PdPt2I6 [P-1, no. 2]
functional: r2SCAN+rVV10
density: 7.20 g/cm3
cohesive energy: 2.99 eV atom⁻¹

MgZr2N3 [C2/c, no. 15]
functional: r2SCAN meta-GGA
density: 5.94 g/cm3
E_hull (compound itself excluded from the hull): 16 meV atom⁻¹
cohesive energy: 6.30 eV atom⁻¹
electronic DOS g(EF): 0.22 per eV per atom

CsCuS2 [Immm, no. 71]
functional: r2SCAN meta-GGA
density: 3.86 g/cm3
E_hull (compound itself excluded from the hull): 195 meV atom⁻¹
cohesive energy: 3.19 eV atom⁻¹
electronic DOS g(EF): 0.96 per eV per atom

MgReH8 [Cm]
functional: r2SCAN meta-GGA
density: 4.03 g/cm3
E_hull (compound itself excluded from the hull): 83 meV atom⁻¹
cohesive energy: 2.85 eV atom⁻¹

CsClF [I4/mmm, no. 139]
functional: r2SCAN+rVV10
density: 3.73 g/cm3
E_hull (compound itself excluded from the hull): -7 meV atom⁻¹
cohesive energy: 3.07 eV atom⁻¹

Zn16AsS15 [I-43m, no. 217]
functional: r2SCAN meta-GGA
density: 4.21 g/cm3
E_hull (compound itself excluded from the hull): 42 meV atom⁻¹
cohesive energy: 3.10 eV atom⁻¹
electronic DOS g(EF): 0.28 per eV per atom

VTaO4 [I-4m2, no. 119]
functional: DFT (PBEsol)
density: 6.783 g/cm3
mean nearest-neighbour distance: 1.975 Å
unit-cell parameter a: 3.872 Å
c-axis lattice parameter: 9.661 Å
mean bond length at the Ta site for 6-fold coordination: 1.978 Å

KCuSe [P63/mmc]
functional: r2SCAN meta-GGA
density: 4.18 g/cm3
cohesive energy: 3.23 eV atom⁻¹